At the r2SCAN level, tetragonal FeGa2Se4 in P-42m shows an energy of the cheapest swap of two unlike atoms of 0.27 eV.
At the r2SCAN level, monoclinic Ag2SiTe3 in Cc (elements: metals) (remark: another defect is cheaper) shows an energy of the cheapest swap of two unlike atoms of 1.47 eV.
At the r2SCAN level, monoclinic MoIr2 in C2/c (elements: metals) shows an energy of the cheapest swap of two unlike atoms of -0.02 eV.
At the r2SCAN+U level, orthorhombic Li2Ni2Mo3O12 in Pnma (elements: metals) shows an energy of the cheapest swap of two unlike atoms of -0.10 eV.